DFT results

sodium dimolybdate (space group Cmce) / DFT (r2SCAN) / energy above the ground-state hull: 0.0 meV atom⁻¹ / atomization energy per atom: 5.23 eV atom⁻¹ / crystallographic density D_x: 3.71 g/cm3; vs measured: density 3.53 g/cm³ (orthorhombic)
Ca3Ga2Cl8 (space group C2/m) / r2SCAN+rVV10 / CB effective mass m_n* within the layers: 0.73 m0 / electron effective mass for density of states calculations: 0.74 m0 / effective density of states for electrons at T = 300 K: 1.6e+19 cm^-3 / energy separation between the two lowest conduction bands: 0.29 eV / effective hole mass: 3.1 m0 / in-plane effective mass of holes: 4.5 m0
CaNiBr6 (space group R-3) / SCAN+rVV10 / cell volume per atom: 26.9 Å^3/atom
α-quartz silica (space group P3221), F-Zr pair (F_i–Zr_Si) / hybrid DFT (HSE06) (remark: Zr_Si–F_i(+1) can rearrange into a lower defect; Zr_Si–F_i can rearrange into a lower defect; the host may rearrange around Zr_Si–F_i(+1); F_i(+1) can rearrange into a lower defect; F_i can rearrange into a lower defect) / E_b for p-type limit, E_F = E_v (isolated defects minus complex): 0.82 eV
RhAsS4 (space group C2/m) / HSE06 + SOC / intrinsic thermopower along the most conductive direction at 900 K: -156 uV/K / thermoelectric power of the undoped crystal along its second-best conducting axis at 900 K: 483 uV/K / Seebeck coefficient S of the undoped material at 900 K along the principal axis of lowest conductivity: 67 uV/K
K3Ir2O6 (space group R-3) / hybrid DFT (HSE06) / magnitude of the largest Ir magnetic moment within atomic spheres: 0.68 Bohr magnetons / magnitude of the largest O magnetic moment within atomic spheres: 0.21 Bohr magnetons
monoclinic hafnium oxide (space group P21/c), S-La pair (S_O–La_Hf) / hybrid DFT (HSE06) (remark: a level of La_Hf–S_O may be missing) / (+/-) transition level above the valence band: 2.30 eV / (+/-) transition level below the conduction band: 3.39 eV
In9Sn2Bi (space group P4/mmm) / DFT (r2SCAN) / real part of the relative permittivity at 633 nm: -33 / absorptive part ε_2 of the complex permittivity for 633 nm light: 23
double perovskite Cs2NaFeCl6 (space group Fm-3m) / r2SCAN+U+rVV10 / energy above the ground-state hull: 0.0 meV atom⁻¹ / crystallographic density D_x: 3.42 g/cm3
La2CdO4 (space group Pnma) / DFT (r2SCAN) / bulk modulus B_0: 98 GPa
KZnAs (space group P-6m2) / r2SCAN and r2SCAN+rVV10 / largest electro-optic tensor element r_ij: 2.88 pm/V / (n³r)_max: 95.6 pm/V / largest electro-optic n³r normalised to the permittivity along the field: 6.80 pm/V
CaPtAs2 (space group Cmcm), cell parameters taken from BaPtAs2 / DFT (r2SCAN) / DOS near E_F (about ±0.2 eV): 0.370 states/eV per atom
BaCaAs2 (space group P-6m2) / PET-OMat-S+D3(BJ) (machine-learned potential) / minimum optical phonon frequency ω_min at the Γ point (imaginary modes negative): 84.04 cm⁻¹
YCo2GeP (space group I4mm) / DFT (r2SCAN) / average Bader charge of Y: 1.73 e / average Bader charge of Co: -0.17 e / average Bader charge of Ge: -0.46 e / average Bader charge of P: -0.93 e
Ca3Cu2Zn2P4 (space group P-3m1) / HSE06 + SOC / ratio of a-axis electrical conductivity to relaxation time at 600 K without doping: 0.024 ×10¹⁸ per Ω m s / ratio of a-axis electrical conductivity to relaxation time at 900 K without doping: 0.36 ×10¹⁸ per Ω m s / σ_c/τ (undoped, 600 K): 0.0045 ×10¹⁸ per Ω m s / σ_c/τ (undoped, 900 K): 0.054 ×10¹⁸ per Ω m s
Ca2NiCoSi4O12 (space group C2) / r2SCAN+U / abs(C_Q) for Co: 102 MHz / highest-frequency Co NQR line: 21.5 MHz
Rb2CoF4 (space group I4/mmm) / hybrid DFT (HSE06) / total magnetic moment per atom: 0.43 μ_B/atom
MnNi2CuN (space group P4/mmm) / DFT (LDA) (remark: not the ground state) / computed E_g: 0.00 eV
LaZr2F11 (space group Ibam) / DFT (r2SCAN) / stiffness matrix element C44: 41.1 GPa / stiffness matrix element C55: 46.7 GPa / stiffness matrix element C66: 60.0 GPa
Ag6Au2Te3S (space group C2) / r2SCAN+rVV10 / E_hull (compound itself excluded from the hull): 13 meV atom⁻¹
okayamalite (Ca2SiB2O7), missing Ca atom (v_Ca) / r2SCAN with HSE06 band edges / N_unpaired (q = -1): 1 / N_unpaired (q = -2): 0.00
Sn3Br2I4 (space group P-3m1), under an applied pressure of 4 GPa / r2SCAN+rVV10 / dilatation ΔV/V: -14.07 %
VO(SO4) (space group P-1) / r2SCAN+U / energy offset ΔE to the next same-spin valence band: 0.00 eV / energy distance to the opposite-spin VBM: 1.09 eV
Ta4InC2S (space group P-6m2) / DFT (r2SCAN) / V_zz(In): -21.2 ×10²¹ V/m² / asymmetry parameter η of the In EFG tensor: 0.00 / abs(C_Q) for In: 395 MHz / highest-frequency In NQR line: 65.8 MHz / V_zz(C): 0.31 ×10²¹ V/m² / asymmetry parameter η of the C EFG tensor: 0.00